Computed values

With r²SCAN+D4, we obtain for orthorhombic Sb4N6O [Pnnm] a formation energy of 0.61 eV per atom.
With r²SCAN+U, we obtain for monoclinic CuSe3O9 [Cc] a formation energy of -0.68 eV per atom.
With r²SCAN + spin-orbit coupling, we obtain for conduction electrons in orthorhombic Sr3WN4 [Pmn21] a maximum power factor divided by relaxation time at 300 K of 5.1 ×10¹⁰ W/(m K² s), a maximum power factor divided by relaxation time at 600 K of 12 ×10¹⁰ W/(m K² s) and a maximum power factor divided by relaxation time at 900 K of 19 ×10¹⁰ W/(m K² s).
With r²SCAN+rVV10, we obtain for tetragonal Y5GeBi4 [I4/m] an Y 4d orbital occupancy per atom of 1.9, a Ge 4s orbital occupancy per atom of 1.4, a barycentre of the filled part of the Ge 4s band referenced to the Fermi energy of -7.45 eV, a Ge 4p orbital occupancy per atom of 3.3, a barycentre of the filled part of the Ge 4p band referenced to the Fermi energy of -1.03 eV and a Bi 6s orbital occupancy per atom of 1.6.
Calculations on monoclinic AgZnPdF6 [C2/c] (at 300 K) with r²SCAN yield a median phonon mean free path for heat conduction of 6.5 nm, a median phonon group velocity (heat-carrying modes) of 1.5 km s⁻¹ and a median lifetime of heat-carrying phonons of 3.7 ps.
Calculations on the (010) facet of monoclinic Sc6SiSe5 [C2/m] (5.7 Å film) with DFT-LDA (remark: doubtful: it includes the strain energy of another functional's geometry) yield a surface energy of 1.09 J m⁻².
Calculations on monoclinic C17H16O3 [P21] with r²SCAN+rVV10 shifted to the HSE06 gap yield a RI at 589 nm (almost normal to the bc plane) of 1.67, a refractive index for 589 nm light polarised parallel to the b-axis of 1.92 and a principal refractive index at 589 nm (axis inclined 6° to c) of 2.36.
Calculations on TbZrSb [I4/mmm] with r²SCAN+rVV10 yield a percent change in lattice parameter a per 1% change in volume of 0.36 and a Δc/c (%) per 1% ΔV/V of 0.28.